PBEsol+DMFT gives the (1 0 0) facet of FeScSi (P4/nmm) (7.8 Å thin film) a Sommerfeld coefficient γ of 11.634 mJ/(mol K²).
PBEsol+DMFT gives CoSn4 (P4/nbm) a Sommerfeld coefficient γ of 6.750 mJ/(mol K²).
PBEsol+DMFT gives ordered SrRu2GeAs0.5P0.5 (Amm2) (-1% (100) biaxial strain) a Sommerfeld coefficient γ of 5.350 mJ/(mol K²).
r2SCAN meta-GGA gives RbLaF4 (Pnma) a vib. entropy (50 K) of 17.4 J/(mol K), a vib. entropy (100 K) of 55.8 J/(mol K), a vib. entropy (200 K) of 127.8 J/(mol K), a vib. entropy (298 K) of 180.0 J/(mol K), a vib. entropy (600 K) of 279.6 J/(mol K) and a vib. entropy (1000 K) of 354.6 J/(mol K).
PBEsol+DMFT gives Ni2SrZn3 (P6/mmm) a Sommerfeld coefficient γ of 8.970 mJ/(mol K²).
PBEsol+DMFT gives Co4Cu5Ni (P3m1) a Sommerfeld coefficient γ of 115.8 mJ/(mol K²).
r2SCAN meta-GGA predicts that Cr4Nb5Ru (P4/mmm) has a convex hull distance ΔE_hull of 142 meV per atom, a cohesive energy per atom of 5.21 eV atom⁻¹, an electronic density of states at the Fermi level N(EF) of 0.66 per eV per atom, an unrenormalised electronic heat capacity coefficient of 15.5 mJ/(mol K²) and a D_calc of 8.54 g/cm^3.
r2SCAN meta-GGA gives P2Ru2Sr (I4/mmm) a vib. entropy (50 K) of 13.0 J/(mol K), a vib. entropy (100 K) of 43.0 J/(mol K), a vib. entropy (200 K) of 98.0 J/(mol K), a vib. entropy (298 K) of 140.0 J/(mol K), a vib. entropy (600 K) of 221.5 J/(mol K) and a vib. entropy (1000 K) of 284.0 J/(mol K).
r2SCAN meta-GGA predicts that AuF4 (Fdd2) has an isochoric molar heat capacity at 50 K of 30.0 J/(mol K), an isochoric molar heat capacity at 100 K of 58.5 J/(mol K), an isochoric molar heat capacity at 200 K of 89.5 J/(mol K), an isochoric molar heat capacity at 298 K of 104.5 J/(mol K), an isochoric molar heat capacity at 600 K of 118.5 J/(mol K) and an isochoric molar heat capacity at 1000 K of 122.5 J/(mol K).
r2SCAN meta-GGA gives Ca4Pt4Si3 (C2/c) a convex hull distance ΔE_hull of 0.0 meV per atom, a cohesive energy per atom of 5.19 eV atom⁻¹, an electronic density of states at the Fermi level N(EF) of 0.25 per eV per atom, an unrenormalised electronic heat capacity coefficient of 6.5 mJ/(mol K²), a D_calc of 7.83 g/cm^3 and a formation energy per atom including spin-orbit coupling of -1.075 eV atom⁻¹.
PBEsol+DMFT predicts that the (1 1 1) facet of Ga2OTi6 (Fm-3m) (4.6 Å thin film) has a Sommerfeld coefficient γ of 53.073 mJ/(mol K²).
r2SCAN meta-GGA predicts that hP12-B2W has a convex hull distance ΔE_hull of 34 meV per atom, a cohesive energy per atom of 7.12 eV atom⁻¹, an electronic density of states at the Fermi level N(EF) of 0.25 per eV per atom, an unrenormalised electronic heat capacity coefficient of 1.74 mJ/(mol K²), a D_calc of 12.45 g/cm^3 and a formation energy per atom including spin-orbit coupling of -0.310 eV atom⁻¹. In experiments on B2W (hexagonal), the density is 12.75 g/cm³.
PBEsol+DMFT gives TiFeRhGe (F-43m) (on the lattice of MnFeRhGe) a Sommerfeld coefficient γ of 21.492 mJ/(mol K²).
r2SCAN meta-GGA gives Bi5Gd3O12 (I-43m) a vib. entropy (50 K) of 64 J/(mol K), a vib. entropy (100 K) of 180 J/(mol K), a vib. entropy (200 K) of 380 J/(mol K), a vib. entropy (298 K) of 534 J/(mol K), a vib. entropy (600 K) of 848 J/(mol K) and a vib. entropy (1000 K) of 1094 J/(mol K).
r2SCAN meta-GGA predicts that amorphous Ca55Mg45 (remark: a learned potential made the glass) has a density of states N(EF) of 0.82 per eV per atom and a Sommerfeld constant from the bare density of states of 2.3 ×10⁻⁴ k_B/K per atom.
PBEsol+DMFT gives CoW (Pm-3m) (remark: not the ground state) a Sommerfeld coefficient γ of 15.126 mJ/(mol K²).
r2SCAN+U gives FeGe2NaO6 pyroxene an isochoric molar heat capacity at 50 K of 26 J/(mol K), an isochoric molar heat capacity at 100 K of 79 J/(mol K), an isochoric molar heat capacity at 200 K of 149 J/(mol K), an isochoric molar heat capacity at 298 K of 185 J/(mol K), an isochoric molar heat capacity at 600 K of 228 J/(mol K) and an isochoric molar heat capacity at 1000 K of 241 J/(mol K).
PBEsol+DMFT gives HfW4VN6 (P3m1) (on the lattice of HfTi4VN6) a Sommerfeld coefficient γ of 17.95 mJ/(mol K²).
DFT (PBEsol) gives AlInSe3 (R3c) a minimum optical phonon frequency ω_min at the Γ point (imaginary modes negative) of 65.16 cm-1, a directionally averaged linear coefficient of thermal expansion (CTE) at 300 K of 10.55 ppm/°C, a Grüneisen constant γ at 300 K of 1.284, a heat capacity Cp at 300 K of 119.55 J/(mol K) and an entropy at 298.15 K of 179.05 J/(mol K).
PBEsol+DMFT at 600 K with a fixed double counting predicts that Cr3Ni4V9 (P-42m) (double counting: fixed, bands: pbesol, kelvin: 600) has a percentage of magnetic-ion-derived states at the poorer edge of the DMFT gap Eg, reported as 0 if Eg is zero or set by a wide band of 0.00 % and an electronic heat capacity coefficient by DMFT of 126 mJ/(mol K²).
PBEsol+DMFT gives NiRuY2Zn (Imm2) (+1% (001) biaxial strain) a Sommerfeld coefficient γ of 9.860 mJ/(mol K²).
r2SCAN meta-GGA predicts that AtBi2EuO4 (P4/mmm) has a convex hull distance ΔE_hull of 0.0 meV per atom, an electronic density of states at the Fermi level N(EF) of 0.20 per eV per atom, an unrenormalised electronic heat capacity coefficient of 3.84 mJ/(mol K²), a D_calc of 9.02 g/cm^3 and a formation energy per atom including spin-orbit coupling of -1.714 eV atom⁻¹.
PBEsol+DMFT gives Al6Co5Ir (Cmmm) a Sommerfeld coefficient γ of 16.76 mJ/(mol K²).
PBEsol+DMFT predicts that IrRh2Co2Ni3 (Fmmm) has a Sommerfeld coefficient γ of 85.76 mJ/(mol K²).
r2SCAN+rVV10, harmonic gives zinc-blende InP a ratio of the frequencies just above and just below the lowest phonon gap in r2SCAN (1 for a gapless spectrum) of 1.67, an E_ZPE (r2SCAN) of 38.6 meV per atom and a S_vib(298 K, r2SCAN) of 63.4 J/(mol K). In experiments on InP (F-43m), the standard entropy is 59.8 J/(mol K) (298 K).
r2SCAN meta-GGA gives Ca4O9Ta2 (P2_1/c) a vib. entropy (50 K) of 18 J/(mol K), a vib. entropy (100 K) of 74 J/(mol K), a vib. entropy (200 K) of 200 J/(mol K), a vib. entropy (298 K) of 308 J/(mol K), a vib. entropy (600 K) of 536 J/(mol K) and a vib. entropy (1000 K) of 718 J/(mol K).
PBEsol+DMFT gives BaMn2NP (Cmcm) (at 5 GPa) (remark: not the ground state) a Sommerfeld coefficient γ of 68.75 mJ/(mol K²).
PBEsol+DMFT gives the (1 0 0) facet of DyNi2P2 (I4/mmm) (3.8 Å thin film) a Sommerfeld coefficient γ of 5.910 mJ/(mol K²).
r2SCAN meta-GGA predicts that YZrSn (P4/nmm) has a convex hull distance ΔE_hull of 0.0 meV per atom, a cohesive energy per atom of 5.07 eV atom⁻¹, an electronic density of states at the Fermi level N(EF) of 0.62 per eV per atom, an unrenormalised electronic heat capacity coefficient of 4.35 mJ/(mol K²), a D_calc of 6.29 g/cm^3 and a formation energy per atom including spin-orbit coupling of -0.711 eV atom⁻¹.
PBEsol+DMFT at 600 K with a fixed double counting predicts that GaNiTi (P-62m) has a percentage of magnetic-ion-derived states at the poorer edge of the DMFT gap Eg, reported as 0 if Eg is zero or set by a wide band of 0.00 % and an electronic heat capacity coefficient by DMFT of 7.32 mJ/(mol K²).
r2SCAN meta-GGA gives Hf2Zr3TiN6 (C2/m) a convex hull distance ΔE_hull of 57 meV per atom, a cohesive energy per atom of 7.17 eV atom⁻¹, an electronic density of states at the Fermi level N(EF) of 0.34 per eV per atom, an unrenormalised electronic heat capacity coefficient of 9.7 mJ/(mol K²), a D_calc of 9.16 g/cm^3 and a formation energy per atom including spin-orbit coupling of -1.904 eV atom⁻¹.
r2SCAN, harmonic, at constant volume gives TiV2C2 (R-3m) (element: C) a harmonic heat capacity CV at 298 K (r2SCAN) of 87.5 J/(mol K).